Calculated properties

compound & symmetry & functional & remark & result \\
\hline
BaGa2Po4 & I422 & r²SCAN & - & cell volume 536.4 Å³; number of atoms in the cell 14 \\
Nd3Fe5O12 & Ia-3d & r2SCAN+U & - & volume of the unit cell (160 atoms) 2021 Å³; volume per atom 12.63 Å³ \\
β-gallium(III) nitride & - & rVV10 & - & unit-cell volume 95.76 Å³; number of atoms in the cell 8 \\
InGaSe2 & R3m & revPBE+D3(BJ) & - & unit-cell volume (hexagonal axes) 312.1 Å³; number of formula units Z 3 \\
orthorhombic K₃Cs₂ClI₄ & Immm & r²SCAN & - & unit cell volume 958.7 Å³; number of formula units Z 2 \\
tetragonal AgSr₂LiO₄ & P4/mmm & r²SCAN & - & conventional cell volume 111.1 Å³; number of formula units Z 1 \\
tetragonal Ru₂La₂NaCs₃O₁₂ & P4̄m2 & N12 & - & cell volume 312.6 Å³; number of atoms in the cell 20 \\
trigonal Ir₂YP₂ & P3₁21 & r²SCAN & - & unit cell volume 267.6 Å³; number of formula units Z 3 \\
wurtzite AlP & P63mc & MACE-MPA-0 (machine-learned potential) & - & cell volume 83.18 Å³; number of formula units Z 2 \\
orthorhombic AgSbS₂ (silver antimony sulfide) & Pnma & PBEsol & - & conventional cell volume 361.9 Å³; number of formula units Z 4; volume per atom 22.62 Å³ \\
orthorhombic GaPtZr & Pnma & PBE & - & volume of the unit cell (Z = 4) 214.6 Å³ \\
cubic AlCuIrZr & F4̄3m & PET-OMat-S (machine-learned potential) & - & cell volume V 252.2 Å³; number of formula units Z 4 \\
orthorhombic MoTaSi & Pnma & r²SCAN & - & unit cell volume (12 atoms) 184.4 Å³ \\
orthorhombic Au₄BrCl₃ & Imm2 & PBEsol & - & cell volume V 407.2 Å³; number of atoms in the cell 16 \\
monoclinic PtPd & C2/m & MS-PBEl & - & unit cell volume 118.0 Å³; number of formula units Z 4 \\
CoMn2ReO6 & P-1 & r2SCAN+U & - & unit cell volume (Z = 2) 232.4 Å³ \\
orthorhombic Mo₇VGe₆Si₁₀ & Pmma & r²SCAN & - & volume of the conventional unit cell 667.7 Å³; number of atoms in the cell 48; volume per atom 13.91 Å³ \\
hcp zirconium & - & r2SCAN, at 300 K with vibrations & - & unit cell volume 47.28 Å³; number of atoms in the cell 2 \\
rhombohedral LaTlO₂ & R3̄m & r2SCAN+rVV10 & - & unit cell volume (hexagonal axes) 227.9 Å³; number of formula units Z 3; volume per atom 18.99 Å³ \\
trigonal SnDy₃Se₂ & P3̄m1 & r2SCAN+rVV10 & - & unit cell volume (Z = 1) 152.9 Å³; volume per atom 25.49 Å³ \\
monoclinic Sr₂FeNbO₆ (strontium iron niobate) & C2/m & SevenNet-0 (machine-learned potential) & not the ground state & conventional cell volume 259.2 Å³; number of formula units Z 2 \\
orthorhombic AlGa₂As₃ & C222₁ & PET-OMat-S (machine-learned potential) & - & conventional cell volume 569.4 Å³; number of formula units Z 4 \\
cubic Ra (radium) & Fm3̄m & r²SCAN & - & cell volume 297.7 Å³; number of atoms in the cell 4 \\
cubic RuSe₂ (ruthenium diselenide) & Pa3̄ & rev-vdW-DF2 & - & cell volume V (Z = 4) 213.6 Å³ \\
orthorhombic InCaSrN & Cmcm & r²SCAN & - & unit cell volume 390.2 Å³; number of formula units Z 4 \\
monoclinic Cd₂TeS & Cm & PET-OMat-S (machine-learned potential) & - & unit cell volume 740.7 Å³; number of atoms in the cell 24 \\
monoclinic PtNi & P2/m & PBEsol & - & unit-cell volume 154.5 Å³; number of atoms in the cell 12 \\
triclinic ReLi₂Br₂Cl₄ & P1̄ & rVV10 & not the ground state & unit-cell volume 206.6 Å³; number of formula units Z 1; volume per atom 22.95 Å³ \\
orthorhombic Cu₃Pd₄Sb & Pmma & r2SCAN+rVV10 & - & unit cell volume 226.6 Å³; number of atoms in the cell 16 \\
tetragonal Bi₂O₂Te (bismuth oxytelluride) & I4/mmm & r²SCAN & - & cell volume V 203.5 Å³; number of formula units Z 2 \\
hexagonal Co₂Si (dicobalt silicide) & P6₃/mmc & SevenNet-0 (machine-learned potential) & - & unit cell volume 63.84 Å³; number of formula units Z 2 \\
tetragonal strontium zirconium oxide & - & rigid-ion Morse (force field) & - & unit cell volume 282.4 Å³; number of formula units Z 4 \\